{"formula": "Ir2LaB2C", "sg": "I4/mmm", "xc": "DFT (PBE)", "mass density [g cm⁻³]": 11.64, "energy above the convex hull of competing phases [meV atom⁻¹]": 63, "cohesion energy [eV per atom]": 7.10, "N(E_F) [per eV per atom]": 0.39}
{"formula": "VI2", "sg": "Fd-3m", "xc": "r²SCAN+rVV10", "mass density [g cm⁻³]": 5.29, "energy above the convex hull of competing phases [meV atom⁻¹]": -162, "cohesion energy [eV per atom]": 3.46, "measured": "VI2 (P-3m1): cohesive energy = 3.4 eV per atom (heats of formation); VI2 (hexagonal, P-3m1): density = 5000 kg/m³"}
{"formula": "BiPd", "sg": "R-3m", "xc": "DFT (PBE)", "mass density [g cm⁻³]": 10.61, "energy above the convex hull of competing phases [meV atom⁻¹]": 196, "cohesion energy [eV per atom]": 3.23, "N(E_F) [per eV per atom]": 0.56, "measured": "BiPd (sobolevskite, P63/mmc): density = 11.88 g/cm³ (X-ray density)"}
{"formula": "K2PdBi2", "sg": "Cmmm", "xc": "r²SCAN+rVV10", "mass density [g cm⁻³]": 6.16, "energy above the convex hull of competing phases [meV atom⁻¹]": 99, "cohesion energy [eV per atom]": 2.63, "N(E_F) [per eV per atom]": 0.45}
{"formula": "MnSiO3", "sg": "P21/c", "xc": "r²SCAN+U", "mass density [g cm⁻³]": 3.78, "energy above the convex hull of competing phases [meV atom⁻¹]": -1, "measured": "density = 3.819 g/cm³ (primitive clinopyroxene)"}
{"formula": "FeAgBr4", "sg": "P-42c", "xc": "r²SCAN+U+rVV10", "mass density [g cm⁻³]": 4.27, "energy above the convex hull of competing phases [meV atom⁻¹]": 40}
{"formula": "Os2NaO2Br6", "sg": "Immm", "xc": "optB86b-vdW", "mass density [g cm⁻³]": 5.98, "energy above the convex hull of competing phases [meV atom⁻¹]": -5, "N(E_F) [per eV per atom]": 0.61}
{"formula": "Al2CO", "sg": "R-3m", "xc": "r2SCAN meta-GGA", "mass density [g cm⁻³]": 2.95, "energy above the convex hull of competing phases [meV atom⁻¹]": 207, "cohesion energy [eV per atom]": 5.71, "measured": "Al2CO (wurtzite, P63mc): density = 3.09 g/cm³ (X-ray density)"}
{"formula": "E-phase NiTiSi", "xc": "r2SCAN meta-GGA", "mass density [g cm⁻³]": 5.75, "energy above the convex hull of competing phases [meV atom⁻¹]": -81, "cohesion energy [eV per atom]": 5.54, "N(E_F) [per eV per atom]": 0.12}
{"formula": "CsBe2BO3F2", "sg": "R32", "xc": "r2SCAN meta-GGA", "mass density [g cm⁻³]": 3.36, "energy above the convex hull of competing phases [meV atom⁻¹]": -27, "cohesion energy [eV per atom]": 5.79}
{"formula": "BiRh2Li", "sg": "Fm-3m", "xc": "r2SCAN meta-GGA", "mass density [g cm⁻³]": 11.25, "energy above the convex hull of competing phases [meV atom⁻¹]": 17, "cohesion energy [eV per atom]": 3.98, "N(E_F) [per eV per atom]": 0.52}
{"formula": "WLuBa2O6", "sg": "I4/mmm", "xc": "r²SCAN+U", "mass density [g cm⁻³]": 8.31, "energy above the convex hull of competing phases [meV atom⁻¹]": 4}
{"formula": "Hf2CN", "sg": "P4/mmm", "xc": "DFT (PBEsol)", "mass density [g cm⁻³]": 13.52, "mean nearest-neighbour distance [Å]": 2.274, "unit-cell edge length a [Å]": 3.216, "c-axis lattice parameter [Å]": 4.550, "⟨d⟩ from the Hf site to its 6 NNs [Å]": 2.274}
{"formula": "NaLaRuH6", "sg": "F-43m", "xc": "r2SCAN meta-GGA", "mass density [g cm⁻³]": 4.61, "cohesion energy [eV per atom]": 3.41}
{"formula": "Ba3TeO4Cl2", "sg": "Amm2", "xc": "r2SCAN meta-GGA", "mass density [g cm⁻³]": 4.84, "energy above the convex hull of competing phases [meV atom⁻¹]": 35, "cohesion energy [eV per atom]": 4.76}
{"formula": "FeNa2ON", "sg": "I212121", "xc": "r2SCAN meta-GGA", "mass density [g cm⁻³]": 3.46, "energy above the convex hull of competing phases [meV atom⁻¹]": 118, "cohesion energy [eV per atom]": 3.66}